DFT results

DFT-PBEsol run on trigonal RuCo₃Ni₄Ge₄ (P3m1, No. 156) finished: V/N = 12 Å3/atom
DFT-PBEsol run on K2UO4 (I4/mmm), +2% biaxial strain in the (100) plane finished: lowest optical phonon frequency at Γ (imaginary shown as negative) = 83.79 cm-1, one-third of the trace of the high-frequency dielectric tensor = 3.791, zero-frequency electronic refractive index (directional average) = 1.947
r²SCAN+rVV10 run on monoclinic Cu₂GeS₃ (010) on cubic InSb (110) finished: W_sep = 0.54 J m-2, shortest film–substrate distance = 2.51 angstrom, interface dipole (ID) = 0.67 eV
r²SCAN+rVV10 run on CaYAsSe (R3m), at 600 K finished: median MFP of heat-carrying phonons = 16 nm, κ-weighted median phonon speed = 2.2 km/s, κ-weighted median phonon relaxation time = 7.2 ps
r²SCAN with HSE06 band edges run on monoclinic ZrTiO₄ (P2/c, No. 13), H interstitial, in the growth that favours it most finished: E_f(q = +1, EF = E_VBM) = -2.05 eV, E_f(q = -1, EF = E_VBM) = 5.97 eV
r²SCAN + SOC run on Co3Ni (P63/mmc) finished: orbital moment μL of Co for spins parallel to the c axis = 0.068 μ_B, orbital moment μL of Ni for spins parallel to the c axis = 0.033 μ_B, m_orb(Co) for M ∥ a = 0.067 μ_B, m_orb(Ni) for M ∥ a = 0.032 μ_B
hybrid DFT (HSE06) run on monoclinic Tl₂PuSe₃ (C2/m, No. 12) finished: calculated electronic band gap = 0.3 eV
DFT (r2SCAN) run on hexagonal YZrCu₂Ga₂ (P6̄m2, No. 187) finished: V/N = 18 Å3/atom
r²SCAN+U run on orthorhombic CaNiSnO(PO₄)₂ (Pnma, No. 62) finished: conduction-band effective mass along b = 0.48 mₑ, electron effective mass along a = 0.64 mₑ, electron mass parallel to the c-axis = 0.70 mₑ
DFT (r2SCAN) run on trigonal Mg₂Al₇ (P3̄1m, No. 162) finished: bulk resistivity times mean free path along the axis where the product is largest = 7.09 ×10⁻¹⁶ Ω m²
DFT (r2SCAN) run on rhombohedral Si₃Ge₆C (R3m, No. 160), +2% uniaxial strain along [0001] finished: DOS near EF (about ±0.2 eV) = 0.052 states/eV per atom, energy relative to the unstrained structure = 4.551 meV per atom, uniaxial stress σ (positive in tension) = 3.711 GPa
r²SCAN+rVV10 run on monoclinic MgSiS₃ (P2₁/m, No. 11) finished: energy above the hull (EAH) = 106 meV per atom, energy of cohesion = 4.23 eV atom⁻¹, D_calc = 2.30 g cm⁻³
r²SCAN + SOC run on tetragonal Ag₅BiF₈ (I4̄m2, No. 119) (remark: The holes are so heavy that they may hop rather than move in bands, which the calculation assumes) finished: intrinsic electrical conductivity in the a direction divided by the relaxation time at 900 K = 0.00028 ×10¹⁸ per Ω m s, relaxation-time-normalized electrical conductivity of the undoped crystal parallel to the c axis at 900 K = 0.00016 ×10¹⁸ per Ω m s
DFT (r2SCAN) run on cubic YPt₂In (Fm3̄m, No. 225) finished: DOS near EF (about ±0.2 eV) = 0.419 states/eV per atom, average band velocity magnitude at EF = 8.896 10⁵ m/s
DFT (r2SCAN) run on orthorhombic Ni₃P (Pnma, No. 62) finished: partial DOS of Ni 3d states at EF per eV and Ni atom = 0.57, partial DOS of P 3p states at EF per eV and P atom = 0.31
DFT (r2SCAN) run on rhombohedral CuMgTi(PO₄)₃ (R3c, No. 161) finished: energy above the hull (EAH) = 53 meV per atom, energy of cohesion = 5.41 eV atom⁻¹, D_calc = 3.29 g cm⁻³